Formula  Space group  Functional  Result
tetragonal Al4CoSc2Ge2  I4/mmm, no. 139  DFT-HSE06  unit cell volume (Z = 2) 301.1 Å³; volume per atom 16.73 Å³
rhombohedral RuTa  R-3m, no. 166  PW91  unit cell volume (hexagonal axes) 98.15 Å³; number of atoms in the cell 6
rhombohedral TiMnLiI6  R3, no. 146  r2SCAN+U+rVV10  unit cell volume (hexagonal axes) 901.5 Å³; number of formula units Z 3
hexagonal Sn2Rh3Np  P6/mmm, no. 191  DFT-PBE  unit cell volume 119.6 Å³; number of formula units Z 1
ZrTiGe2Si2  C2  DFT-PBEsol  unit cell volume 190.2 Å³; number of atoms in the cell 12
rhombohedral CdPb4Se5  R-3m, no. 166  DFT-r2SCAN  unit cell volume (hexagonal axes) 842.0 Å³; number of formula units Z 3
tetragonal Sn3InNi4TaHf3  P-42m, no. 111  DFT-r2SCAN  unit cell volume 220.8 Å³; number of formula units Z 1; volume per atom 18.40 Å³
tetragonal Mn5Ge4O18  P-42_1m, no. 113  DFT-r2SCAN  unit cell volume (Z = 2) 498.4 Å³; volume per atom 9.230 Å³
LiVMo2Se6  P63/mcm  DFT-r2SCAN  unit cell volume 408.0 Å³; number of formula units Z 2
FeCoNi2  P4/mmm  DFT-r2SCAN  unit cell volume (4 atoms) 43.48 Å³
Ag10P2S8I3Cl  Cm  MACE-MPA-0 (machine-learned potential)  unit cell volume 1187 Å³; number of formula units Z 2
K2SrTeI2  Ibam  DFT-r2SCAN  unit cell volume (48 atoms) 2007 Å³
monoclinic Al4Ga2Sr3  C2/m, no. 12  DFT-r2SCAN  unit cell volume (18 atoms) 461.9 Å³; volume per atom 25.66 Å³
orthorhombic Ba2Sr2AsBiO  Imm2, no. 44  HISS  unit cell volume (14 atoms) 457.0 Å³
rhombohedral RhNaSSe  R3m, no. 160  PET-OMAD-S (machine-learned potential)  unit cell volume (hexagonal axes) 225.7 Å³; number of formula units Z 3
Li2ZnBr4  I-4  SevenNet-l3i5 (machine-learned potential)  unit cell volume (Z = 2) 401.4 Å³
triclinic IrCuAcO5  P-1, no. 2  DFT-r2SCAN  unit cell volume (16 atoms) 201.9 Å³
tetragonal BaO2  I4/mmm  MACE-MPA-0 (machine-learned potential)  unit cell volume (6 atoms) 104.4 Å³
rhombohedral Cr3TiHfAs5  R3m, no. 160  DFT-r2SCAN  unit cell volume (hexagonal axes) 525.0 Å³; number of formula units Z 3; volume per atom 17.50 Å³
orthorhombic Hg3CdTe4  Pmn2_1, no. 31  GAM  unit cell volume (16 atoms) 630.1 Å³
monoclinic ReRuBr2Cl4  C2/m, no. 12  r2SCAN+rVV10  unit cell volume (16 atoms) 395.5 Å³
Y2CoAuC  Cmmm  DFT-r2SCAN  unit cell volume 180.4 Å³; number of formula units Z 2
FeCoSi2  P21  DFT-r2SCAN  unit cell volume (8 atoms) 85.60 Å³
hexagonal diamond Si  P63/mmc  DFT (LDA)  unit cell volume 78.93 Å³; number of atoms in the cell 4
monoclinic RhNaRb2I4Br2  C2/m, no. 12  r2SCAN+D3(BJ)  unit cell volume (20 atoms) 723.2 Å³
hexagonal SiGe  P6_3/mmc, no. 194  SevenNet-l3i5 (machine-learned potential)  unit cell volume 71.84 Å³; number of atoms in the cell 4; volume per atom 17.96 Å³
monoclinic Co2GeSi  P2_1, no. 4  SevenNet-l3i5 (machine-learned potential)  unit cell volume 93.48 Å³; number of formula units Z 2; volume per atom 11.69 Å³
tetragonal Zn5SeS4  I-4m2, no. 119  DFT-r2SCAN  unit cell volume 403.6 Å³; number of formula units Z 2
tavorite-type LiMgSO4F  -  DFT-r2SCAN  unit cell volume 175.0 Å³; number of formula units Z 2
orthorhombic Ga2Cu3Pd3  Pmmm, no. 47  DFT-r2SCAN  unit cell volume 107.2 Å³; number of formula units Z 1
trigonal GaY6ScN8  P3m1, no. 156  SevenNet-0+D3(BJ) (machine-learned potential)  unit cell volume 255.4 Å³; number of atoms in the cell 16
In3AlAs4  Pm  DFT-PBEsol  unit cell volume 428.4 Å³; number of formula units Z 2; volume per atom 26.78 Å³